[DFT (LDA)] face-centered cubic Rh: near-Fermi-level density of states (DOS, window half-width ≈ 0.4 eV) = 1.394 states/eV per atom
[DFT (r2SCAN)] AlB2-type TiB₂ (space group P6/mmm): near-Fermi-level density of states (DOS, window half-width ≈ 0.4 eV) = 0.121 states/eV per atom
[DFT (PBEsol)] TaVN2 (space group P-6): near-Fermi-level density of states (DOS, window half-width ≈ 0.4 eV) = 0.248 states/eV per atom
[AM05] HfZrC2 (space group R-3m), under +1% of biaxial strain in the (0001) plane ({111} on the underlying cubic axes): near-Fermi-level density of states (DOS, window half-width ≈ 0.4 eV) = 0.160 states/eV per atom
[DFT (PBEsol)] cubic Cu-Rh compound CuRh₃ (space group Pm-3m) (remark: doubtful): near-Fermi-level density of states (DOS, window half-width ≈ 0.4 eV) = 1.479 states/eV per atom
[WC] HfZrTi2Ge4 (space group P2/m), 2 + 2 superlattice: near-Fermi-level density of states (DOS, window half-width ≈ 0.4 eV) = 0.528 states/eV per atom
[DFT (PBEsol)] cubic Mo-Ir compound Mo₃Ir (space group Pm-3n): near-Fermi-level density of states (DOS, window half-width ≈ 0.4 eV) = 1.129 states/eV per atom
[DFT (PBE)] monoclinic hafnium tantalum carbide HfTa₂C₃ (space group C2/m): near-Fermi-level density of states (DOS, window half-width ≈ 0.4 eV) = 0.276 states/eV per atom
[optB88-vdW] tetragonal strontium copper antimonide SrCu₂Sb₂ (space group P4/nmm): near-Fermi-level density of states (DOS, window half-width ≈ 0.4 eV) = 0.280 states/eV per atom
[r2SCAN+D3(BJ)] monoclinic InSb₃Te₆ (space group Cm): near-Fermi-level density of states (DOS, window half-width ≈ 0.4 eV) = 0.129 states/eV per atom
[DFT (PBE)] rutile-type RuO₂, bismuth-on-ruthenium substitution, 12.5% Bi doping: near-Fermi-level density of states (DOS, window half-width ≈ 0.4 eV) = 0.630 states/eV per atom
[DFT (PBEsol)] cubic Nb-W compound NbW (space group Pm-3m), m/n superlattice, m = 1, n = 1: near-Fermi-level density of states (DOS, window half-width ≈ 0.4 eV) = 0.622 states/eV per atom, direction-averaged ω_p = 8.350 eV, (ρλ)_avg over directions = 6.686 10⁻¹⁶ Ω m²